DFT results

According to DFT (PBEsol), Co₂YbGe₂ in I4/mmm, #139 (remark: doubtful: it relaxed to a cell whose proportions differ from the given one's by over 8%) has a volume of 15 Å³ per atom.
According to DFT (PBEsol), Cd₄MgAgLa in P4/mmm, #123 has a lowest optical phonon at the zone centre (negative if imaginary) of 23.73 cm⁻¹.
According to DFT (r2SCAN), Ag₃CuLa₃ in Imm2, #44 has a magnetisation of 0.040 T and a spin polarisation at Fermi level of -13 %.
According to DFT (r2SCAN), α-sodium metaaluminate has a density of 3.63 g/cm³, an energy above competing phases of 28 meV/atom and a cohesive energy of 5.37 eV/atom. In the lab, it shows a density of 3.61 g/cm³ (α-NaFeO2 type, high-pressure form, synthesised at 110 kbar and 900 C).
According to DFT (r2SCAN), PdLaAs in F4̄3m, #216 has a calculated smallest direct gap of 1.121 eV.
At the optB88-vdW level, GePbC₃ in R3̄m, #166 shows a volume of 14 Å³ per atom.
At the DFT (r2SCAN) level, IrTa₄C₂ in Cmcm, #63 shows a states at the Fermi level of 0.50 per eV per atom.
At the DFT (r2SCAN) level, FeMnP₂ in P2₁/m, #11 shows a field gradient Vzz (Mn) of 2.83 ×10²¹ V/m², a field gradient's asymmetry (Mn) of 0.87, a quadrupole coupling size (Mn) of 22.5 MHz, a highest NQR line (Mn) of 6.09 MHz, a field gradient Vzz (Fe) of -4.24 ×10²¹ V/m² and a field gradient's asymmetry (Fe) of 0.73.
According to DFT (r2SCAN), SrGaPO in P63mc has a powder d of 3.02 pm/V, a largest d with pump and harmonic polarised alike of 5.87 pm/V and a Miller ratio of 0.021 pm/V.
According to SevenNet-l3i5 (machine-learned potential), ZnCa₂Sb₂ in C2/m, #12 (remark: without LO-TO splitting) has a top optical phonon of 174 cm⁻¹.
According to r²SCAN+rVV10, La2O2(CO3) in Ama2 has a largest acousto-optic figure of merit for longitudinal sound of 1.14 10⁻¹⁵ s³/kg, a largest Brillouin figure n⁷p²/ρv of 61.8 10⁻⁹ m² s/kg, a change of the mean refractive index with pressure of 2.68 10⁻³ per GPa and a largest stress-optic coefficient of 2.60 per TPa.
At the DFT (r2SCAN) level, AuMnZr₂ in P4/mmm, #123 shows a states at Fermi level with spin-orbit coupling of 0.62 per eV per atom.